First-principles data

| Crystal | Space group | Functional | Result |
|---|---|---|---|
| ordered YSe0.5S0.5 | R3m | DFT-r2SCAN | field gradient Vzz (Se) 2.14 ×10²¹ V/m²; field gradient's asymmetry (Se) 0.00; field gradient Vzz (S) -0.90 ×10²¹ V/m²; field gradient's asymmetry (S) 0.00; quadrupole coupling size (S) 1.51 MHz; highest NQR line (S) 0.756 MHz |
| V5Si3 (pentavanadium trisilicide) | P63/mcm | DFT-r2SCAN | field gradient Vzz (Si) 3.32 ×10²¹ V/m²; field gradient's asymmetry (Si) 0.77 |
| NaMgBr2Cl | Cmcm | DFT-r2SCAN | field gradient Vzz (Na) -0.15 ×10²¹ V/m²; field gradient's asymmetry (Na) 0.61; quadrupole coupling size (Na) 0.378 MHz; highest NQR line (Na) 0.201 MHz; field gradient Vzz (Mg) 0.152 ×10²¹ V/m²; field gradient's asymmetry (Mg) 0.50 |
| SrRh4Si4 | P42/nmc | DFT-r2SCAN | field gradient Vzz (Si) -2.95 ×10²¹ V/m²; field gradient's asymmetry (Si) 0.35 |
| Pt5Rh | C2/m | DFT-r2SCAN | field gradient Vzz (Rh) 1.04 ×10²¹ V/m²; field gradient's asymmetry (Rh) 0.67 |
| C15H17AuBrN5 | P-1 | r²SCAN+rVV10 | field gradient Vzz (Br) 1.12 ×10²¹ V/m²; field gradient's asymmetry (Br) 0.91; quadrupole coupling size (Br) 8.36 MHz; highest NQR line (Br) 4.73 MHz |
| Bi2FeO6Ti | P21/c | r²SCAN+U | field gradient Vzz (Bi) -11.0 ×10²¹ V/m²; field gradient's asymmetry (Bi) 0.59; quadrupole coupling size (Bi) 113 MHz; highest NQR line (Bi) 18.2 MHz; field gradient Vzz (Fe) 15.8 ×10²¹ V/m²; field gradient's asymmetry (Fe) 0.41 |
| Rh2TeY5 | I4/mcm | DFT-r2SCAN | field gradient Vzz (Rh) 6.29 ×10²¹ V/m²; field gradient's asymmetry (Rh) 0.09; field gradient Vzz (Te) 4.20 ×10²¹ V/m²; field gradient's asymmetry (Te) 0.00 |
| Mn3Rh4Si | I4/mmm | DFT-r2SCAN | field gradient Vzz (Rh) 0.50 ×10²¹ V/m²; field gradient's asymmetry (Rh) 0.91; field gradient Vzz (Si) 0.16 ×10²¹ V/m²; field gradient's asymmetry (Si) 0.00 |
| elpasolite cesium silver indium chloride | - | r²SCAN+rVV10 | field gradient Vzz (Cs) 0.00 ×10²¹ V/m²; field gradient Vzz (Ag) 0.00 ×10²¹ V/m²; field gradient Vzz (In) 0.00 ×10²¹ V/m²; field gradient Vzz (Cl) 14.0 ×10²¹ V/m²; field gradient's asymmetry (Cl) 0.00; quadrupole coupling size (Cl) 27.8 MHz |
| C8H20N2O2S | C2/c | r²SCAN+rVV10 | field gradient Vzz (O) 12.5 ×10²¹ V/m²; field gradient's asymmetry (O) 0.19; quadrupole coupling size (O) 7.73 MHz; highest NQR line (O) 2.30 MHz; field gradient Vzz (N) -9.85 ×10²¹ V/m²; field gradient's asymmetry (N) 0.36 |
| AgAl3Sc3Sn2 | P-62m | DFT-r2SCAN | field gradient Vzz (Sc) 0.54 ×10²¹ V/m²; field gradient's asymmetry (Sc) 0.17; quadrupole coupling size (Sc) 2.85 MHz; highest NQR line (Sc) 0.609 MHz; field gradient Vzz (Ag) -4.29 ×10²¹ V/m²; field gradient's asymmetry (Ag) 0.00 |
| orthorhombic ZnSnN2 | Pna21 | DFT-r2SCAN | field gradient Vzz (Zn) -0.72 ×10²¹ V/m²; field gradient's asymmetry (Zn) 0.67; quadrupole coupling size (Zn) 2.13 MHz; highest NQR line (Zn) 0.596 MHz; field gradient Vzz (Sn) -2.41 ×10²¹ V/m²; field gradient's asymmetry (Sn) 0.12 |
| Fe3MnW2 | R-3m | DFT-r2SCAN | field gradient Vzz (W) 2.91 ×10²¹ V/m²; field gradient's asymmetry (W) 0.00; field gradient Vzz (Mn) -0.17 ×10²¹ V/m²; field gradient's asymmetry (Mn) 0.00; quadrupole coupling size (Mn) 1.38 MHz; highest NQR line (Mn) 0.415 MHz |
| BaO3Sb | R-3 | DFT-r2SCAN | field gradient Vzz (Ba) 1.32 ×10²¹ V/m²; field gradient's asymmetry (Ba) 0.00; quadrupole coupling size (Ba) 7.53 MHz; highest NQR line (Ba) 3.76 MHz; field gradient Vzz (O) 9.98 ×10²¹ V/m²; field gradient's asymmetry (O) 0.02 |
| GaHfN2Ta2 | P63/mmc | DFT-r2SCAN | field gradient Vzz (N) -0.12 ×10²¹ V/m²; field gradient's asymmetry (N) 0.00; quadrupole coupling size (N) 0.059 MHz; highest NQR line (N) 0.044 MHz |
| PtSc2Si2 | P4/mbm | DFT-r2SCAN | field gradient Vzz (Sc) -2.02 ×10²¹ V/m²; field gradient's asymmetry (Sc) 0.31; quadrupole coupling size (Sc) 10.8 MHz; highest NQR line (Sc) 2.29 MHz; field gradient Vzz (Si) -2.52 ×10²¹ V/m²; field gradient's asymmetry (Si) 0.53 |
| In7SiSr2 | P-4m2 | DFT-r2SCAN | field gradient Vzz (Sr) 0.75 ×10²¹ V/m²; field gradient's asymmetry (Sr) 0.62; quadrupole coupling size (Sr) 5.50 MHz; highest NQR line (Sr) 0.888 MHz; field gradient Vzz (Si) -3.49 ×10²¹ V/m²; field gradient's asymmetry (Si) 0.00 |
| lovozerite-type Na8O18Si6Zr | - | DFT-r2SCAN | field gradient Vzz (Zr) -3.51 ×10²¹ V/m²; field gradient's asymmetry (Zr) 0.00; quadrupole coupling size (Zr) 15.0 MHz; highest NQR line (Zr) 4.49 MHz; field gradient Vzz (Si) -4.39 ×10²¹ V/m²; field gradient's asymmetry (Si) 0.59 |
| VNi4Al5 | P4/mmm | DFT-r2SCAN | field gradient Vzz (V) 1.18 ×10²¹ V/m²; field gradient's asymmetry (V) 0.00; quadrupole coupling size (V) 1.48 MHz; highest NQR line (V) 0.318 MHz |
| InSnSrZn2 | I4mm | DFT-r2SCAN | field gradient Vzz (Sn) 3.77 ×10²¹ V/m²; field gradient's asymmetry (Sn) 0.00 |
| Na4NpS5 | I4/m | DFT-r2SCAN | field gradient Vzz (Na) 0.81 ×10²¹ V/m²; field gradient's asymmetry (Na) 0.01; quadrupole coupling size (Na) 2.03 MHz; highest NQR line (Na) 1.01 MHz |
| C9H13NO5 | P-1 | r²SCAN+rVV10 | field gradient Vzz (N) -9.87 ×10²¹ V/m²; field gradient's asymmetry (N) 0.86; quadrupole coupling size (N) 4.88 MHz; highest NQR line (N) 4.71 MHz |
| AuSbSe | Cm | r²SCAN+rVV10 | field gradient Vzz (Sb) 22.0 ×10²¹ V/m²; field gradient's asymmetry (Sb) 0.00; quadrupole coupling size (Sb) 289 MHz; highest NQR line (Sb) 86.6 MHz; field gradient Vzz (Se) 11.7 ×10²¹ V/m²; field gradient's asymmetry (Se) 0.53 |